DFT results

| Compound | Symmetry | Theory | VLT (10 nm film) [%] | Hyperbolic bandwidth [eV] | avg. Im ε_inter for λ from 800 to 2500 nm |
|---|---|---|---|---|---|
| triclinic C24H12Cl4N4O2S8 | P-1 | r²SCAN+rVV10 | 83 | 0.62 | 0.76 |
| SrAg2Al | R-3m | r2SCAN | 53 | 0.21 | 15 |